Calculated properties

Compound	Space group	System	Functional	Remark	Result
Mg$_5$SeS$_4$	I4/mmm	-	r2SCAN	-	volumetric mass density 3.00 g/cm3; signed distance to the hull of all other phases (positive above) 13 meV per atom; atomization energy per atom 3.91 eV atom⁻¹
Fr$_2$RbPuCl$_6$	Fm$\bar{3}$m	-	HSE06	-	computed min. direct gap 3.78 eV
Ba4Zr3O10	I4/mmm	P substituting for O (site 3 of 4), 1 in 20	MS0	doubtful	net spin magnetic moment per cell 0.334 Bohr magnetons; largest on-site spin moment 0.123 Bohr magnetons
Zn$_2$SeS	P$\bar{4}$m2	-	r2SCAN	-	a-axis thermal pressure coefficient at room temperature 1.6 MPa/K; thermal pressure coefficient along the b axis at room temperature 1.6 MPa/K; temperature derivative of thermal pressure in the c direction at room temperature 1.6 MPa/K
RnF$_3$	P2$_1$/c	on the lattice of XeF3	rVV10	-	average electron effective mass 1.28 m0
triclinic AgBr5Mn	P1, triclinic	-	r²SCAN+U+rVV10 shifted to the HSE06 gap	-	computed absorption edge offset above E$_g$ 0.02 eV; photon energy hν at the 10 per micron onset of direct absorption 0.97 eV; linear absorption coefficient (direct transitions, 589 nm) 28 per μm; photovoltaic efficiency limit of a 0.5 μm film from direct optical transitions 29.5 %
Sr2Cu4InGe3	P-4m2	-	r2SCAN	-	Im ε$_{inter}$ at ħω = 3 eV 8.6; Im ε$_{inter}$ at ħω = 5 eV 7.0
YRhBN	P4/nmm	-	r2SCAN	-	computed band gap E$_g$ 0.00 eV
KIrSe$_2$	R$\bar{3}$m	-	PBEsol0	-	computed band gap E$_g$ 2.58 eV
Ti$_3$Te$_4$S$_2$	P1	-	rVV10	-	enthalpy of formation -0.80 eV atom⁻¹
Ca4Ag2ZnIn	R-3m	-	r2SCAN	-	Im ε$_{inter}$ at ħω = 0.5 eV 117; Im ε$_{inter}$ at ħω = 0.75 eV 24; Im ε$_{inter}$ at ħω = 1 eV 8.1; Im ε$_{inter}$ at ħω = 1.25 eV 4.6; Im ε$_{inter}$ at ħω = 1.5 eV 3.5; Im ε$_{inter}$ at ħω = 2 eV 3.2
Hf5CrSb2	I4/mcm	-	r2SCAN	-	computed band gap E$_g$ 0.00 eV
interface between Sr$_3$Nb and a-Al$_2$O$_3$	-	-	r2SCAN	a learned potential made the glass; this method failed a lab check: effective work function on HfO₂	effective metal work function 3.291 eV
AuZn$_3$	P6$_3$/mmc	-	r2SCAN	-	g(E$_F$) 0.20 per eV per atom
LaCo$_4$Ge$_6$	I$\bar{4}$2m	-	r2SCAN	-	g(E$_F$) 0.44 per eV per atom
Hf$_2$Ni$_2$Sn(210) surface	P4$_2$/mnm	no spin	r2SCAN	-	surface energy 1.98 J m-2
Hf$_4$FeRu$_3$	Pmmm	-	r2SCAN	-	atomic volume 16.6 Å³/atom
rhombohedral I6Na2U	R-3, rhombohedral	-	r²SCAN+rVV10 shifted to the HSE06 gap	-	refractive index for 589 nm light polarised normal to the c axis 2.02; index of refraction for c-polarized light (589 nm) 2.03
Al$_2$GaS$_3$	C2/m	-	r²SCAN+D3(BJ)	-	atomic volume 21.9 Å³/atom
green phase BaSm$_2$CuO$_5$	-	-	r²SCAN+U	-	max. spin moment in a sphere (excl. 4f moments) 0.65 Bohr magnetons; total energy of the lowest non-AM ordering minus that of the lowest AM ordering -1.1 meV per magnetic atom
DyCo(CN)$_6$	P6$_3$/mmc	-	r2SCAN	-	u$_{rms}$ of N along c at 298 K 0.145 Å; u$_{rms}$ of N perpendicular to c at 298 K 0.174 Å
LiTaMo2O6	R3	-	r²SCAN+U	-	d$_{NN}$(Ta–O) 1.92 Å; d$_{NN}$(Li–O) 1.95 Å; d$_{NN}$(Mo–O) 2.11 Å
Cs$_2$KUF$_8$	I$\bar{4}$m2	-	r²SCAN+U	-	valence band edge splitting ΔE$_v$ between spin channels 2.09 eV; absolute difference between majority- and minority-spin CBM energies 0.74 eV
ScTiN	Pnma	-	r2SCAN	-	3d-projected local density of states at the Fermi level per eV per scandium atom 0.47; 3d-projected local density of states at the Fermi level per eV per titanium atom 0.89; 2p-projected local density of states at the Fermi level per eV per nitrogen atom 0.061